First-principles data

We ran r2SCAN+rVV10 on cubic HfC(100)/hexagonal Ru(0001) and found that its ideal work of separation is 3.37 J m-2, its shortest nearest-neighbor distance across the interface is 2.15 Å and its contact potential is -0.958 eV.

When cubic YNiSb(100)/cubic BaSnO3(100) is calculated with r2SCAN+rVV10, the ideal work of separation is 1.93 J m-2, the shortest nearest-neighbor distance across the interface is 1.89 Å and the interface dipole potential step ΔV is 0.453 eV.

When Fd-3m LaRu2(111) on P63/mmc MoS2(0001) is calculated with r2SCAN+rVV10 (remark: this method failed a lab check: work of separation), the ideal work of separation is 1.33 J m-2.

When tetragonal Sn(100)/cubic Al(111) is calculated with r2SCAN+rVV10, the ideal work of separation is 1.24 J m-2, the shortest nearest-neighbor distance across the interface is 2.85 Å and the contact potential is 0.09 eV.

When P4/mmm FePt(100) on Pm-3m YZn(100) is calculated with r2SCAN+rVV10, the ideal work of separation is 4.89 J m-2, the shortest nearest-neighbor distance across the interface is 2.75 Å and the contact potential is 1.87 eV.

We ran r2SCAN+rVV10 on cubic HfRu(111)/hexagonal Hf2S(0001) and found that its ideal work of separation is 4.80 J m-2, its shortest nearest-neighbor distance across the interface is 2.49 Å and its contact potential is -0.339 eV.

When cubic K2O(111)/hexagonal SrIn2P2(0001) is calculated with r2SCAN+rVV10, the ideal work of separation is 0.336 J m-2, the shortest nearest-neighbor distance across the interface is 3.35 Å and the interface dipole potential step ΔV is -2.33 eV.

When rhombohedral PtTe(0001)/rhombohedral NiS(02-21) is calculated with r2SCAN+rVV10, the ideal work of separation is 0.78 J m-2, the shortest nearest-neighbor distance across the interface is 2.41 Å and the contact potential is -0.53 eV.

When orthorhombic Sr3SiO(010)/tetragonal Ca4P2O(001) is calculated with r2SCAN+rVV10, the ideal work of separation is 0.999 J m-2, the shortest nearest-neighbor distance across the interface is 2.15 Å and the interface dipole potential step ΔV is -0.318 eV.

We ran r2SCAN+rVV10 on hexagonal C(0001)/tetragonal MoSi2(101) and found that its ideal work of separation is 0.39 J m-2, its shortest nearest-neighbor distance across the interface is 3.39 Å and its contact potential is -0.94 eV.

When I4/m Nb5Se4(110) on P4/mbm V3B2(110) is calculated with r2SCAN+rVV10, the ideal work of separation is 2.75 J m-2, the shortest nearest-neighbor distance across the interface is 2.45 Å and the contact potential is -1.25 eV.

When tetragonal Hf2Ge(101)/tetragonal Ba4Sb2O(001) is calculated with r2SCAN+rVV10 (remark: this method failed a lab check: work of separation), the ideal work of separation is 1.15 J m-2.

We ran r2SCAN+rVV10 on monoclinic In2Si2O7(110)/hexagonal MoS2(0001) and found that its ideal work of separation is 0.329 J m-2, its shortest nearest-neighbor distance across the interface is 2.79 Å and its interface dipole potential step ΔV is 0.275 eV.

When tetragonal TiAl3(001)/hexagonal ZrTe(10-10) is calculated with r2SCAN+rVV10, the ideal work of separation is 2.00 J m-2, the shortest nearest-neighbor distance across the interface is 2.85 Å and the contact potential is -0.31 eV.

When a Cr(110) coating on WC-terminated W2C(110) (ζ-Fe2N structure) is calculated with r2SCAN+rVV10, the ideal work of separation is 4.35 J m-2, the work of adhesion (limited to the metal's work of cohesion) is 4.35 J m-2 and the metal–substrate distance is 1.47 Å.

When a Cu3Au(111) coating on AlN(11−20) (wurtzite structure) is calculated with r2SCAN+rVV10 (remark: this method failed its lab check), the ideal work of separation is 1.58 J m-2, the work of adhesion (limited to the metal's work of cohesion) is 1.58 J m-2 and the contact angle (CA) is 92 deg.

We ran r2SCAN+rVV10 on cubic Fe3O4(110)/cubic MgAg(110) and found that its ideal work of separation is 2.08 J m-2, its shortest nearest-neighbor distance across the interface is 1.98 Å and its contact potential is 1.02 eV.

We ran r2SCAN+rVV10 on hexagonal Ru(10-10)/cubic TiNiSn(100) (remark: this method failed a lab check: work of separation) and found that its ideal work of separation is 4.21 J m-2.

We ran r2SCAN+rVV10 on tetragonal CuGaSe2(110)/tetragonal AlInP2(100) [zincblende (110)] and found that its ideal work of separation is 1.64 J m-2, its shortest nearest-neighbor distance across the interface is 2.23 Å and its interface dipole potential step ΔV is -0.06 eV.

When cubic Al(110)/monoclinic CuAl(001), fit 4 is calculated with r2SCAN+rVV10, the ideal work of separation is 2.57 J m-2, the shortest nearest-neighbor distance across the interface is 2.35 Å and the contact potential is -0.438 eV.

When F-43m BN(110) on F-43m AlSb(110) is calculated with r2SCAN+rVV10, the ideal work of separation is 0.416 J m-2, the shortest nearest-neighbor distance across the interface is 2.08 Å and the interface dipole potential step ΔV is 0.309 eV.

We ran r2SCAN+rVV10 on tetragonal ZrSiSe(001)/orthorhombic TiGe2(010) and found that its ideal work of separation is 0.500 J m-2, its shortest nearest-neighbor distance across the interface is 2.66 Å and its contact potential is 0.263 eV.

When tetragonal Sn(100)/monoclinic Cu6Sn5(110), fit 2 is calculated with r2SCAN+rVV10, the ideal work of separation is 1.41 J m-2, the shortest nearest-neighbor distance across the interface is 2.60 Å and the contact potential is -0.173 eV.

We ran r2SCAN+rVV10 on tetragonal ZrO2(101)/orthorhombic ZnGeN2(100), fit 2 and found that its ideal work of separation is 1.69 J m-2, its shortest nearest-neighbor distance across the interface is 1.79 Å and its interface dipole potential step ΔV is -0.407 eV.